Calculated properties

We ran r2SCAN+U on Ba3Nb2VO9 [P-3m1] and found that its vibrational entropy (50 K) is 22 J/(mol K), its vibrational entropy (100 K) is 87 J/(mol K), its vibrational entropy (200 K) is 222 J/(mol K), its vibrational entropy (298 K) is 333 J/(mol K), its vibrational entropy (600 K) is 564 J/(mol K) and its vibrational entropy (1000 K) is 748 J/(mol K).

When half-Heusler copper manganese antimonide (MnCuSb) is calculated with r2SCAN meta-GGA, the vibrational entropy (50 K) is 12.6 J/(mol K), the vibrational entropy (100 K) is 41.1 J/(mol K), the vibrational entropy (200 K) is 84.0 J/(mol K), the vibrational entropy (298 K) is 112.2 J/(mol K), the vibrational entropy (600 K) is 163.5 J/(mol K) and the vibrational entropy (1000 K) is 201.3 J/(mol K).

We ran r2SCAN meta-GGA on ScMgAu4Zn2 [R-3m] and found that its energy above hull is 34 meV/atom, its cohesive energy is 3.32 eV/atom, its states at Fermi level is 0.34 per eV per atom, its unenhanced Sommerfeld coefficient is 6.32 mJ/(mol K²), its density is 12.1 g/cm³ and its formation energy with spin-orbit coupling is -0.533 eV/atom.

When BaAu2Bi2 [P4/nmm, tetragonal] is calculated with r2SCAN+rVV10, the energy above hull is 12 meV/atom, the cohesive energy is 3.55 eV/atom, the states at Fermi level is 0.39 per eV per atom, the unenhanced Sommerfeld coefficient is 4.55 mJ/(mol K²), the density is 11.04 g/cm³ and the formation energy with spin-orbit coupling is -0.526 eV/atom.

We ran r2SCAN+rVV10 on AgSnTe2 [R-3m, rhombohedral] and found that its energy above hull is 0.0 meV/atom, its cohesive energy is 3.12 eV/atom, its states at Fermi level is 0.22 per eV per atom, its unenhanced Sommerfeld coefficient is 2.08 mJ/(mol K²), its density is 7.35 g/cm³ and its formation energy with spin-orbit coupling is -0.199 eV/atom.

Experiment gives HfSiSe (P4/nmm) a density of 8.65 g/cm³ (tetragonal, X-ray density). We ran r2SCAN meta-GGA on HfSiSe [P4/nmm] and found that its energy above hull is 0.0 meV/atom, its cohesive energy is 5.62 eV/atom, its states at Fermi level is 0.17 per eV per atom, its unenhanced Sommerfeld coefficient is 1.17 mJ/(mol K²), its density is 8.20 g/cm³ and its formation energy with spin-orbit coupling is -1.096 eV/atom.

We ran r2SCAN meta-GGA on HfPo [P63/mmc, hexagonal] and found that its energy above hull is 362 meV/atom, its cohesive energy is 4.44 eV/atom, its states at Fermi level is 0.28 per eV per atom, its unenhanced Sommerfeld coefficient is 1.30 mJ/(mol K²), its density is 12.68 g/cm³ and its formation energy with spin-orbit coupling is -0.056 eV/atom.

We ran r2SCAN meta-GGA on SnSi2O6 [C2/c, monoclinic] and found that its vibrational entropy (50 K) is 6.3 J/(mol K), its vibrational entropy (100 K) is 27.9 J/(mol K), its vibrational entropy (200 K) is 81.0 J/(mol K), its vibrational entropy (298 K) is 131.4 J/(mol K), its vibrational entropy (600 K) is 250.2 J/(mol K) and its vibrational entropy (1000 K) is 354.6 J/(mol K).

We ran PBEsol+DMFT on FePTe4 [C2/m, monoclinic] and found that its electronic heat capacity coefficient γ is 14.670 mJ/(mol K²).

We ran r2SCAN meta-GGA on MgRh4Ga3 [Pmmm, orthorhombic] and found that its energy above hull is 14 meV/atom, its cohesive energy is 4.76 eV/atom, its states at Fermi level is 0.18 per eV per atom, its unenhanced Sommerfeld coefficient is 3.44 mJ/(mol K²) and its density is 9.78 g/cm³.

When Mg2Sn9O13 [C2/m, monoclinic] is calculated with r2SCAN meta-GGA, the energy above hull is 120 meV/atom, the cohesive energy is 4.57 eV/atom, the states at Fermi level is 0.04 per eV per atom, the unenhanced Sommerfeld coefficient is 2.4 mJ/(mol K²), the density is 6.05 g/cm³ and the formation energy with spin-orbit coupling is -1.656 eV/atom.

When Ni3Ag5 [Cmmm, orthorhombic] is calculated with PBEsol+DMFT, the electronic heat capacity coefficient γ is 31.048 mJ/(mol K²).

We ran r2SCAN meta-GGA on CaLaNi2P2 [P-3m1] and found that its energy above hull is 0.0 meV/atom, its cohesive energy is 4.84 eV/atom, its states at Fermi level is 0.33 per eV per atom, its unenhanced Sommerfeld coefficient is 4.68 mJ/(mol K²) and its density is 5.38 g/cm³.

We ran PET-OMAD-S (machine-learned potential) on alpha-Zr2N2S and found that its lowest optical phonon at the zone centre (negative if imaginary) is 160.3 cm⁻¹, its mean linear thermal expansion coefficient at 300 K is 7.108 10⁻⁶/K, its thermal expansion coefficient across the c axis at 300 K is 5.877 10⁻⁶/K, its thermal expansion coefficient along the c axis at 300 K is 9.572 10⁻⁶/K, its mean Grüneisen parameter at 300 K is 1.515 and its heat capacity at constant pressure at 300 K is 98.20 J/(mol K).

We ran r2SCAN meta-GGA on Zr6RhSn2 [P-62m] and found that its energy above hull is 0.0 meV/atom, its cohesive energy is 5.70 eV/atom, its states at Fermi level is 0.92 per eV per atom, its unenhanced Sommerfeld coefficient is 19.53 mJ/(mol K²), its density is 7.47 g/cm³ and its formation energy with spin-orbit coupling is -0.578 eV/atom.

When MgNi2P2 [I4/mmm, tetragonal] is calculated with r2SCAN meta-GGA, the energy above hull is 22 meV/atom, the cohesive energy is 4.15 eV/atom, the states at Fermi level is 0.41 per eV per atom, the unenhanced Sommerfeld coefficient is 4.80 mJ/(mol K²) and the density is 5.16 g/cm³.

We ran r2SCAN meta-GGA on La3Ir7Ge2 [R-3m, rhombohedral] and found that its energy above hull is 44 meV/atom, its cohesive energy is 6.52 eV/atom, its states at Fermi level is 0.67 per eV per atom, its unenhanced Sommerfeld coefficient is 19.0 mJ/(mol K²), its density is 14.34 g/cm³ and its formation energy with spin-orbit coupling is -0.723 eV/atom.

We ran r2SCAN meta-GGA on Sc4CoZn [F-43m] and found that its energy above hull is 28 meV/atom, its cohesive energy is 3.94 eV/atom, its states at Fermi level is 0.81 per eV per atom, its unenhanced Sommerfeld coefficient is 11.46 mJ/(mol K²) and its density is 4.34 g/cm³.

We ran PET-OMAD-S (machine-learned potential) on CaIn2As2 [R-3m, rhombohedral] and found that its lowest optical phonon at the zone centre (negative if imaginary) is 54.81 cm⁻¹, its mean linear thermal expansion coefficient at 300 K is 13.42 10⁻⁶/K, its thermal expansion coefficient across the c axis at 300 K is 14.57 10⁻⁶/K, its thermal expansion coefficient along the c axis at 300 K is 11.10 10⁻⁶/K, its mean Grüneisen parameter at 300 K is 1.300 and its heat capacity at constant pressure at 300 K is 121.80 J/(mol K).

When a slab cut parallel to the (001) plane of CoNi (about 8 Å thick ({10-11} on the underlying hexagonal axes)) is calculated with PBEsol+DMFT, the electronic heat capacity coefficient γ is 61.24 mJ/(mol K²).

When Zn2NiSi [P63/mmc] is calculated with PBEsol+DMFT, the electronic heat capacity coefficient γ is 3.868 mJ/(mol K²).

We ran r2SCAN meta-GGA on BaGa2H2 [P-3m1] and found that its isochoric heat capacity (50 K) is 32.0 J/(mol K), its isochoric heat capacity (100 K) is 57.5 J/(mol K), its isochoric heat capacity (200 K) is 73.5 J/(mol K), its isochoric heat capacity (298 K) is 84.5 J/(mol K), its isochoric heat capacity (600 K) is 106.0 J/(mol K) and its isochoric heat capacity (1000 K) is 116.5 J/(mol K).

Experiment gives Pd2Si (P-62m) a Sommerfeld coefficient of 1.659 mJ/(mol K²) (low-temperature specific heat). When dipalladium silicide (Pd2Si) [Fm-3m, cubic] is calculated with PBEsol+DMFT, the electronic heat capacity coefficient γ is 3.954 mJ/(mol K²).

We ran PBEsol+DMFT on Co2Cu3In5 [P3m1, trigonal] and found that its electronic heat capacity coefficient γ is 46.76 mJ/(mol K²).